DFT results

compound & symmetry & functional & remark & result & experiment \\
\hline
barium titanate (BaTiO$_{3}$) & P2$_{1}$/m & DFT (r2SCAN) & - & energy above hull 74 meV/atom; cohesive energy 6.38 eV/atom; density 4.03 g/cm³ & BaTiO3 (tetragonal, P4mm): density = 5.9988 g/cm³ (single crystal, 298 K) \\
intermetallic Sr$_{2}$Cu & C2/m & DFT (r2SCAN) & - & energy above hull 53 meV/atom; cohesive energy 2.49 eV/atom; density 3.51 g/cm³ & - \\
C13H14ClN3O3 & P-1 & r2SCAN+rVV10 & - & energy above hull 251 meV/atom; cohesive energy 4.85 eV/atom; density 1.58 g/cm³ & - \\
Rb$_{2}$UOS$_{3}$ & Immm & r2SCAN+rVV10 & - & energy above hull 44 meV/atom; cohesive energy 4.69 eV/atom; density 4.63 g/cm³; formation energy with spin-orbit coupling -1.890 eV/atom & - \\
C$_{20}$H$_{24}$N$_{2}$O$_{10}$ & P$\bar{1}$ & r2SCAN+rVV10 & - & energy above hull 153 meV/atom; cohesive energy 4.90 eV/atom; density 1.62 g/cm³ & - \\
RhSbO$_{4}$ & Pnc2 & DFT (r2SCAN) & - & energy above hull 20 meV/atom; cohesive energy 4.51 eV/atom; density 7.26 g/cm³; formation energy with spin-orbit coupling -1.279 eV/atom & - \\
CoTeO$_{4}$ & P2$_{1}$/c & r2SCAN+U & - & energy above hull 0.0 meV/atom; density 6.18 g/cm³; formation energy with spin-orbit coupling -1.247 eV/atom & - \\
cesium iron chloride (Cs$_{2}$FeCl$_{4}$) & I4/mmm & r2SCAN+U+rVV10 & - & energy above hull 4 meV/atom; density 3.59 g/cm³ & - \\
Sr4PbPt4O11 & P-1 & DFT (r2SCAN) & - & energy above hull 0.0 meV/atom; cohesive energy 4.98 eV/atom; density 8.76 g/cm³; formation energy with spin-orbit coupling -1.779 eV/atom & - \\
T′-neodymium cuprate & - & r2SCAN+U & 4f levels left out & energy above hull 0.0 meV/atom; density 7.21 g/cm³; net moment without 4f moments 0.00 μB per formula unit & density = 7.3 g/cm³ (tetragonal) \\
thallium praseodymium indium iodide (TlPrIn$_{2}$I$_{6}$) & R3 & r2SCAN+rVV10 & 4f levels left out & energy above hull 84 meV/atom; density 4.86 g/cm³; formation energy with spin-orbit coupling -0.919 eV/atom & - \\
rubidium neodymium thulium oxide (Rb$_{3}$NdTm$_{2}$O$_{6}$) & C2/m & DFT (r2SCAN) & 4f levels left out & energy above hull 11 meV/atom; density 6.72 g/cm³ & - \\
holmium cobaltite (HoCoO$_{3}$) & Pnma & r2SCAN+U & 4f levels left out & energy above hull 0.0 meV/atom; density 8.93 g/cm³ & - \\
C$_{14}$H$_{12}$Cl$_{2}$Te$_{2}$ & C2/c & r2SCAN+rVV10 & - & energy above hull 191 meV/atom; cohesive energy 4.79 eV/atom; density 2.31 g/cm³; formation energy with spin-orbit coupling -0.006 eV/atom & - \\
yttrium silver plutonium sulfide (YAgPuS$_{4}$) & Imma & r2SCAN+rVV10 & - & energy above hull 50 meV/atom; cohesive energy 4.99 eV/atom; density 5.40 g/cm³; formation energy with spin-orbit coupling -1.647 eV/atom & - \\
CeAgCl6 & C2/m & r2SCAN+rVV10 & - & energy above hull 85 meV/atom; cohesive energy 3.49 eV/atom; density 3.37 g/cm³ & - \\